At the r²SCAN+rVV10 level, non-crystalline Se₀.₆₂Ge₀.₂₈S₀.₁ (remark: a learned potential made the glass) shows an optical relative permittivity ε_opt of 5.80 and an εs of 7.68.
At the r²SCAN+rVV10 level, non-crystalline Si₀.₄Ge₀.₂₈W₀.₂₄Ti₀.₀₈O₂.₂₄ (remark: a learned potential made the glass) shows an optical relative permittivity ε_opt of 2.68 and an εs of 6.33.
At the r²SCAN+rVV10 level, non-crystalline Ge₀.₅Si₀.₅O₂ (remark: a learned potential made the glass) shows an optical relative permittivity ε_opt of 2.35 and an εs of 4.58.
At the r²SCAN+rVV10 level, amorphous Si57Sr22Zr15Al6 oxide (remark: a learned potential made the glass) shows an optical relative permittivity ε_opt of 2.74 and an εs of 8.24.
According to r²SCAN+rVV10, non-crystalline Al₀.₆₈Mg₀.₂₃Si₀.₀₉O₁.₄₃ (remark: a learned potential made the glass) has an optical relative permittivity ε_opt of 2.75 and an εs of 8.47.
According to r²SCAN+rVV10, non-crystalline silicon-carbon-nitrogen-hydrogen (36 at.% Si, 20 at.% C, 28 at.% N and 16 at.% H, 2.019 g/cc) (remark: a learned potential made the glass) has an optical relative permittivity ε_opt of 3.99 and an εs of 6.35.
According to r²SCAN+rVV10, non-crystalline GaInZnOx (Ga:In:Zn = 39:39:22) (remark: a learned potential made the glass) has an optical relative permittivity ε_opt of 4.09 and an εs of 14.0.
At the r²SCAN+rVV10 level, non-crystalline Hf₀.₇Y₀.₃O₁.₈₅ (remark: a learned potential made the glass) shows an optical relative permittivity ε_opt of 4.25 and an εs of 20.1.